Calculated properties

formula; symmetry; method; remark; result
Ti3W; P2_1/m; r²SCAN; -; total magnetic moment per formula unit 0.00 μB
Li2Pd5Te; I4/mmm; r²SCAN; -; magnetic moment 0.00 μB per formula unit
ZnInAlSnN4; Pc; r²SCAN+rVV10; -; magnetic moment 0.00 μB/formula unit
Ni3Fe; Fm-3m; PBE; another spin order may be lower; total spin moment per formula unit 4.46 μB
PdAsTe; P2_13; r²SCAN; -; magnetic moment per formula unit 0.00 μB
VPt2Se6; C2/m; PBE+D3(BJ); "doubtful: the cell's symmetry or starting geometry may have kept it from a lower structure; another spin order may be lower"; magnetic moment 1.44 μB per formula unit
MgGa2TiO6; P2/c; r²SCAN; -; magnetic moment 0.00 μB per formula unit
BaCoS2O8; C2/m; TM; other calculations of this phase find no net moment; magnetic moment per formula unit 3.0 μB
Ba2Mg(AsO4)2; P2_1/c; r²SCAN; -; total magnetic moment 0.00 μB per formula unit
TaFePd6; P4/mmm; r²SCAN; -; total magnetic moment per formula unit 0.00 μB
V3CAs; Cmcm; r²SCAN; -; total magnetic moment 0.00 μB/formula unit
Ba2CaO2I2; I4/mmm; r²SCAN; -; total magnetic moment per formula unit 0.00 μB
VCoSi; Pnma; r²SCAN; -; magnetic moment 0.00 μB per formula unit
Cr6ZnSi; Pm-3; r²SCAN; -; magnetic moment 0.00 μB per formula unit
filled skutterudite SrOs4Sb12; -; r²SCAN; -; total spin moment 0.00 μB/formula unit
CuI7; Cm; r²SCAN+rVV10; -; total magnetic moment 0.00 μB per formula unit